First-principles data

* ordered W0.5Mo0.5C (P-6m2, #187): DFT (PBE) volume of the unit cell (4 atoms) 41.82 Å³, volume per atom 10.45 Å³
* GaLiO2 (I4_1/amd, #141): DFT (PBEsol) volume of the unit cell (Z = 4) 139.6 Å³, volume per atom 8.723 Å³
* InGa5P3Bi3 (P3m1): PET-OMat-S (machine-learned potential) volume of the unit cell 333.1 Å³, number of atoms in the cell 12
* BaMgGaGe2 (I-4m2): r2SCAN meta-GGA volume of the unit cell 239.1 Å³, number of formula units Z 2
* MoTiHf2N2 (Amm2, #38): HSE06 hybrid DFT volume of the unit cell 163.2 Å³, number of atoms in the cell 12
* NaOH (R3m, #160): r2SCAN+D3 volume of the unit cell (hexagonal axes) 86.04 Å³, number of formula units Z 3, volume per atom 9.560 Å³
* ordered Sr0.25Ca0.75Ge (Cm, #8): r2SCAN meta-GGA volume of the unit cell (16 atoms) 411.4 Å³
* SnZnCu2S4 (I-4, #82): DFT (PBEsol) volume of the unit cell 311.9 Å³, number of formula units Z 2